Computed values

| formula | space group | method | unit-cell volume (Z = 1) [Å³] | volume per atom [Å³] |
|---|---|---|---|---|
| Rb2Ba22Si8O39 | P4/m | r²SCAN | 1213 | 17.08 |